Calculated properties

Compound; Space group; Case; Theory; Result
Sr2NiGe2; C2/m; -; r²SCAN; formation enthalpy -0.53 eV/atom
m-hafnium oxide; -; Mg–N defect pair (Mg_Hf–N_O); r²SCAN; "ΔE relative to the closest pair (lowest found, q = -3, d = 3.84 Å) -0.41 eV; ΔE relative to the closest pair (lowest found, q = -3, d = 4.02 Å) -0.34 eV; ΔE relative to the closest pair (lowest found, q = -3, d = 4.24 Å) -0.41 eV; ΔE relative to the closest pair (lowest found, q = -3, d = 4.36 Å) -0.44 eV; ΔE relative to the closest pair (lowest found, q = -3, d = 4.45 Å) -0.38 eV; ΔE relative to the closest pair (lowest found, q = -3, d = 4.49 Å) -0.31 eV"